DFT-HSE06 gives Li2Ba2SbBi (space group P-6m2, no. 187) an electron effective mass of 0.34 m_e.
DFT-r2SCAN gives Rb2NaNF6 (space group Fm-3m) (on the lattice of Cs2NaNF6) an electron effective mass of 1.66 m_e.
r2SCAN+rVV10 predicts that C10H13NO5 (space group P-1, no. 2) has an electron effective mass of 8.20 m_e.
DFT-r2SCAN gives TlMoO2(PO4) (space group Fddd, no. 70) an electron effective mass of 4.00 m_e.
DFT-r2SCAN gives Ba2AcSbO6 (space group R-3, no. 148) an electron effective mass of 0.42 m_e.
DFT-r2SCAN predicts that BaAl2Ga2O7 (space group P63/m, no. 176) (pressure: 4.5 GPa) has an electron effective mass of 0.39 m_e.
r2SCAN+U predicts that orthorhombic Li3VF6 has an electron effective mass of 41.00 m_e.
HSE06+D3 gives C6H12S2 (space group P-1, no. 2) (remark: doubtful) an electron effective mass of 3.44 m_e.
DFT-PBEsol predicts that NaLi2Ba3SbBi2 (space group Ima2, no. 46) has an electron effective mass of 0.27 m_e.
DFT-HSE06 predicts that Mg2AgAlTe4 (space group I-42m, no. 121) ((100) in-plane biaxial strain of -0.5%) has an electron effective mass of 0.17 m_e.
DFT-HSE06 predicts that Cs2AuBi (space group Cmcm) (+1.5% biaxial strain in the (100) plane) has an electron effective mass of 0.22 m_e.
r2SCAN+rVV10 predicts that CsLa3CBr6 (space group C2/m, no. 12) has an electron effective mass of 3.10 m_e.
r2SCAN+rVV10 predicts that CH4N5Cl (space group Cc) has an electron effective mass of 3.80 m_e.
r2SCAN+rVV10 predicts that Cs4B2S5 (space group Cm, no. 8) has an electron effective mass of 0.82 m_e.
r2SCAN+rVV10 gives C9H8N4 (space group P21) an electron effective mass of 11.00 m_e.
r2SCAN+rVV10 predicts that BaHgSnS4 (space group Ama2, no. 40) has an electron effective mass of 0.35 m_e.
rMS-RPBEl gives Na2AcLuTe4 (space group P2/m, no. 10) (remark: doubtful) an electron effective mass of 0.46 m_e.
DFT-r2SCAN predicts that ZrGe2C3 (space group Imm2, no. 44) has an electron effective mass of 0.35 m_e.
optB88-vdW gives NiPdSn2S6 (space group Cm) (on the lattice of PdPtSn2S6) an electron effective mass of 0.48 m_e.
r2SCAN+U+rVV10 predicts that NH4FePO4·H2O (space group Pc, no. 7) has an electron effective mass of 0.78 m_e.
r2SCAN+rVV10 gives C15H15Br2Cu2N3O3 (space group P-1, no. 2) an electron effective mass of 11.00 m_e.
DFT-r2SCAN gives Fr2Np3O8(TeO3)2 (space group P-1) an electron effective mass of 15.00 m_e.
DFT-HSE06 predicts that K2InYI6 (space group R3, no. 146) has an electron effective mass of 0.74 m_e.
DFT-r2SCAN gives Li5Ce5Si4N12 (space group P-4b2, no. 117) an electron effective mass of 5.10 m_e.